[r2SCAN] Tl2Sb2SeS3 (P-1): total spin moment = 0.00 μB/formula unit
[r2SCAN] Sr₂CaRhO₆ (P2₁/c): total magnetization = 0.00 μB per formula unit
[r2SCAN] Y₃Ni₄P₄ (Immm): magnetic moment = 0.00 μB per formula unit
[r2SCAN] SrLa₅Al₅MoO₁₈ (P4mm): net magnetic moment = 0.00 μB per formula unit
[r2SCAN] Zr₃NiO (Cmcm): net magnetic moment = 0.00 μB per formula unit
[r2SCAN+U] Cu₂TiO₄ (Imma): M_tot per f.u. = 0.00 Bohr magnetons
[PBE] CrCTe (Pmn2₁) (remark: another spin order may be lower): net magnetic moment = 2.18 μB per formula unit
[vdW-DF2] PtPd5Ni6 (Pmm2) (remark: another spin order may be lower): total magnetic moment = 5.75 μB per formula unit
[PBE+U] K₃Fe₂NiF₉ (P4/mmm) (remark: another spin order may be lower): magnetic moment per formula unit = 6.0 μB
[r2SCAN] MgTi₂N₃ (C2/m): total magnetization = 0.00 μB per formula unit
[r2SCAN+rVV10] freieslebenite AgPbSbS₃: net moment per formula unit = 0.00 μB
[PBEsol] MnP-type WP: magnetic moment = 0.00 μB per formula unit